Compound  Symmetry  Theory  Result
tetragonal NbRu3Al2  P4/mmm, no. 123  DFT-r2SCAN  volume of the conventional unit cell 85.20 Å³; number of atoms in the cell 6; volume per atom 14.20 Å³
tetragonal NaPoS2  I41/amd, no. 141  DFT-r2SCAN  unit cell volume 380.5 Å³; number of formula units Z 4
cubic Sr3PbTe4  Pm-3m, no. 221  r²SCAN+rVV10  conventional cell volume (Z = 1) 290.9 Å³
tetragonal palladium dioxide (PdO2)  I41/amd, no. 141  DFT-PBE  conventional cell volume 154.7 Å³; number of atoms in the cell 12
tetragonal Rb2WOCl5  I4mm, no. 107  DFT-PBEsol  unit cell volume 473.1 Å³; number of atoms in the cell 18
tetragonal HfZrInAl  P4mm, no. 99  DFT-PBEsol  volume of the conventional unit cell (4 atoms) 79.03 Å³; volume per atom 19.76 Å³
SnSiO4  P2  LAK  volume of the unit cell 254.2 Å³; number of formula units Z 3; volume per atom 14.12 Å³
monoclinic Mg2ZnCd5O8  Cm, no. 8  DFT-r2SCAN  unit cell volume 465.7 Å³; number of formula units Z 2
cubic Ba2YPaO6  Fm-3m, no. 225  DFT-PBEsol  unit cell volume (40 atoms) 668.1 Å³
monoclinic MnCoNi10  C2/m, no. 12  DFT-HSE06  cell volume V 272.4 Å³; number of atoms in the cell 24
monoclinic HfTi4N4  C2/m, no. 12  r²SCAN+rVV10  unit cell volume (18 atoms) 197.6 Å³; volume per atom 10.98 Å³
cubic Ag2ZrIn  Fm-3m, no. 225  DFT-r2SCAN  unit cell volume (Z = 4) 308.6 Å³